HSE12s predicts that CaTaIr₂Al (I4̄m2) has a lowest ω_opt(Γ) (< 0 if imaginary) of 128.0 cm^-1.

SevenNet-l3i5+D3(BJ) (machine-learned potential) predicts that Hf₄SnS₉Se (P3m1) has a lowest ω_opt(Γ) (< 0 if imaginary) of 15.56 cm^-1.

PBEsol gives Pd6NiAg (P4/mmm) a lowest ω_opt(Γ) (< 0 if imaginary) of 103.8 cm^-1.

HSE06 gives AgIn₂NiBiSb (C2) a lowest ω_opt(Γ) (< 0 if imaginary) of -41.36 cm^-1.

PBEsol predicts that K2AlInO4 (P2/m) has a lowest ω_opt(Γ) (< 0 if imaginary) of 113.7 cm^-1, an average electronic part of the relative permittivity of 3.641 and a n_avg (long-wavelength limit, mean over directions) of 1.908.

PET-OMat-S (machine-learned potential) gives SrBeSbH (P3m1) a lowest ω_opt(Γ) (< 0 if imaginary) of 119.0 cm^-1.

MACE-MPA-0 (machine-learned potential) predicts that LiScIrP (F4̄3m) has a lowest ω_opt(Γ) (< 0 if imaginary) of 97.49 cm^-1.

HSE06 gives PdPbF₆ (R3̄) (-1% (0001) biaxial strain) (remark: doubtful: it relaxed to a cell whose proportions differ from the given one's by over 8%) a lowest ω_opt(Γ) (< 0 if imaginary) of 65.68 cm^-1.

r2SCAN predicts that CrS (P63/mmc) (remark: not the ground state) has a lowest ω_opt(Γ) (< 0 if imaginary) of 132.7 cm^-1.

AM05 gives CrAl₄ (Im3̄m) a lowest ω_opt(Γ) (< 0 if imaginary) of -59.52 cm^-1.

r2SCAN predicts that CaAl₂C₂ (P3̄m1) (at p = 8 GPa) has a lowest ω_opt(Γ) (< 0 if imaginary) of 223.5 cm^-1, an average lattice thermal conductivity at 300 K of 41.33 W/(m K), a lattice thermal conductivity perpendicular to the c axis at 300 K of 47.90 W/(m K), a c-axis phonon thermal conductivity κph at T = 300 K of 28.20 W/(m K) and a lattice thermal conductivity (κxx + κyy + κzz)/3 at 300 K with one isotope per element of 42.70 W/(m K).

PET-OMat-S (machine-learned potential) gives MoP (P63/mmc) (+2% biaxial strain in the (0001) plane, other dimensions held) a lowest ω_opt(Γ) (< 0 if imaginary) of 150.5 cm^-1.

HSE06 gives ordered Cs₀.₅Rb₀.₅H (R3m) a lowest ω_opt(Γ) (< 0 if imaginary) of 39.50 cm^-1.

PBEsol predicts that Sn2V2CGe3 (Pmm2) (on the lattice of Sn2Si2CGe3) has a lowest ω_opt(Γ) (< 0 if imaginary) of -55.17 cm^-1.

SevenNet-l3i5 (machine-learned potential) predicts that Sc₂Pd₃Pt (R3̄m) has a lowest ω_opt(Γ) (< 0 if imaginary) of -65.92 cm^-1.

PBEsol predicts that ordered Ga₀.₅Al₀.₅P₀.₂₅As₀.₇₅ (Fmm2) (+0.75% (001) biaxial strain) has a lowest ω_opt(Γ) (< 0 if imaginary) of 87.05 cm^-1.

SevenNet-0+D3(BJ) (machine-learned potential) predicts that ScGaO₃ (C2/m) has a lowest ω_opt(Γ) (< 0 if imaginary) of -193.8 cm^-1.

PBEsol predicts that Mo₂Ru₅ (R3̄m) has a lowest ω_opt(Γ) (< 0 if imaginary) of 61.72 cm^-1.

r2SCAN gives K5AuCl4 (C2/m) a lowest ω_opt(Γ) (< 0 if imaginary) of 41.42 cm^-1, an average electronic part of the relative permittivity of 2.548 and a n_avg (long-wavelength limit, mean over directions) of 1.596.

rVV10 predicts that TiTeH₂ (R3̄m) has a lowest ω_opt(Γ) (< 0 if imaginary) of 46.78 cm^-1.

MACE-MPA-0 (machine-learned potential) predicts that ordered Ga₀.₇₅Al₀.₂₅Sb₀.₂₅P₀.₇₅ (Pm) (with the lattice vectors of Ga₃AlSbAs₃) has a lowest ω_opt(Γ) (< 0 if imaginary) of 64.85 cm^-1.

PBEsol predicts that MgLaPt (P4/nmm) has a lowest ω_opt(Γ) (< 0 if imaginary) of 60.20 cm^-1, a phonon resistivity ρph perpendicular to c at T = 300 K of 26.19 μΩ-cm, a phonon-limited resistivity along the c axis at 300 K of 57.80 μΩ-cm, a λep of 0.486 and an electron mean free path (EMFP) at 300 K of 4.954 nm.

r2SCAN gives YNi₂Si₂ (I4/mmm) ((110) in-plane biaxial strain of +2%, no out-of-plane cell relaxation) a lowest ω_opt(Γ) (< 0 if imaginary) of 127.8 cm^-1.

PBEsol predicts that NbPt (Amm2) (+0.5% uniaxial strain parallel to [001]) has a lowest ω_opt(Γ) (< 0 if imaginary) of 72.92 cm^-1.